Simulation summary

compound, symmetry, system, method, gap in the paramagnetic DMFT spectral function [eV], DFT+DMFT mass enhancement factor, DMFT Sommerfeld coefficient per mole of formula units [mJ/(mol K²)], "max. long-lived local moment m_z (DMFT, PM phase) [μ_B]", largest DMFT instantaneous on-site magnetic moment (z component) [μ_B]
Co3PdCu4, "P4/mmm, tetragonal", "double counting: fixed, bands: pbesol, kelvin: 600", "PBEsol+DMFT at 600 K with a fixed double counting, paramagnetic", 0.0, 2.40, 57.4, 1.00, 1.67